DFT (r2SCAN) predicts that Ni2TiIn in Fm-3m has a unit cell volume of 223.2 Å³ and a number of atoms in the cell of 16. MACE-MPA-0 (machine-learned potential) predicts that monoclinic La4PdNiO8 in No. 12 (remark: not the ground state) has a unit-cell volume of 423.6 Å³, a number of atoms in the cell of 28 and a volume per atom of 15.13 Å³. PET-OMat-S (machine-learned potential) predicts that Pb3S2Se in Immm has a cell volume V of 336.8 Å³, a number of atoms in the cell of 12 and a volume per atom of 28.06 Å³. DFT (PBEsol) gives monoclinic Hg2CdSTe2 in No. 8 a unit cell volume (Z = 2) of 372.5 Å³. r2SCAN+rVV10 gives rhombohedral In4Al3P6Sb in No. 160 a unit cell volume (hexagonal axes, Z = 3) of 1027 Å³. DFT (r2SCAN) predicts that Sc8Ti10N21 in Cm has a unit cell volume of 854.9 Å³, a number of formula units Z of 2 and a volume per atom of 10.96 Å³. DFT (PBEsol) predicts that cubic SrCa3Po4 in No. 221 has a unit cell volume (8 atoms) of 279.7 Å³ and a volume per atom of 34.96 Å³. r2SCAN+rVV10 predicts that Sc3TiMnP5 in R-3m has a conventional cell volume (hexagonal axes) of 2053 Å³, a number of atoms in the cell of 120 and a volume per atom of 17.11 Å³. MACE-MPA-0 (machine-learned potential) predicts that orthorhombic NaAgS in No. 67 has a unit-cell volume of 300.1 Å³, a number of formula units Z of 4 and a volume per atom of 25.01 Å³. r2SCAN+D3(BJ) gives orthorhombic BrI in No. 63 a unit-cell volume of 298.0 Å³, a number of atoms in the cell of 8 and a volume per atom of 37.25 Å³. DFT (r2SCAN) gives Rb2PbU3O12 in R-3m a cell volume (hexagonal axes) of 1030 Å³, a number of formula units Z of 3 and a volume per atom of 19.08 Å³. rVV10 predicts that monoclinic InSbS3 in No. 12 has a volume of the unit cell of 506.2 Å³ and a number of formula units Z of 4. DFT (r2SCAN) predicts that orthorhombic BaMgTe2 in No. 62 has a unit cell volume (Z = 4) of 592.8 Å³. DFT (r2SCAN) gives hexagonal CoZn in No. 187 a conventional cell volume of 24.14 Å³ and a number of formula units Z of 1. DFT (r2SCAN) predicts that cubic Nb4N in No. 221 has a unit-cell volume (Z = 1) of 78.90 Å³. DFT (r2SCAN) predicts that rhombohedral Na3Y3HfS8 in No. 166 has a unit cell volume (hexagonal axes, 45 atoms) of 1062 Å³. DFT (r2SCAN) gives RbSr2NbO5 in Immm a volume of the conventional unit cell (18 atoms) of 289.8 Å³. DFT (r2SCAN) predicts that orthorhombic Hf2SnGeO8 in No. 44 has a volume of the conventional unit cell (24 atoms) of 278.4 Å³. DFT (r2SCAN) gives triclinic Cd31NiSe32 in No. 2 a unit-cell volume (128 atoms) of 2930 Å³. DFT (r2SCAN) gives orthorhombic YMgAl in No. 74 a conventional cell volume (Z = 4) of 272.3 Å³. DFT (r2SCAN) predicts that orthorhombic Zr2NiAlSi3Te2 in No. 20 has a unit cell volume (36 atoms) of 694.1 Å³ and a volume per atom of 19.28 Å³. MACE-MPA-0 (machine-learned potential) predicts that gamma-TiCu in No. 129 has a cell volume (4 atoms) of 57.64 Å³ and a volume per atom of 14.41 Å³. DFT (PBE) predicts that rhombohedral TaNb4C5 in No. 166 has a unit cell volume (hexagonal axes) of 337.7 Å³ and a number of atoms in the cell of 30. DFT (PBEsol) gives paraelectric lithium metatantalate a volume of the unit cell (hexagonal axes) of 317.9 Å³, a number of formula units Z of 6 and a volume per atom of 10.60 Å³. mBEEF predicts that Y2SbSe in R-3m has a volume of the unit cell (hexagonal axes) of 322.2 Å³ and a number of atoms in the cell of 12. DFT (PBEsol) predicts that orthorhombic Mn4Ga4Al3In in No. 44 has a volume of the conventional unit cell of 383.7 Å³, a number of atoms in the cell of 24 and a volume per atom of 15.99 Å³. DFT (r2SCAN) gives tetragonal MnCo2Ni in No. 119 (remark: doubtful) a cell volume V of 92.01 Å³, a number of atoms in the cell of 8 and a volume per atom of 11.50 Å³. r2SCAN+rVV10 predicts that α-gallium orthoarsenate has a cell volume of 239.1 Å³, a number of formula units Z of 3 and a volume per atom of 13.28 Å³. DFT (r2SCAN) predicts that YAg2In in I4/mmm has a unit cell volume (Z = 2) of 168.0 Å³. SevenNet-l3i5 (machine-learned potential) predicts that Zr2MoRh in P4/mmm has a conventional cell volume (Z = 1) of 74.43 Å³. DFT (r2SCAN) predicts that Y4Zn2InAl in R-3m has a unit cell volume (hexagonal axes, 24 atoms) of 573.8 Å³. SevenNet-0 (machine-learned potential) predicts that hexagonal Y3Ni2CuAl3 in No. 189 has a unit-cell volume of 165.6 Å³ and a number of formula units Z of 1.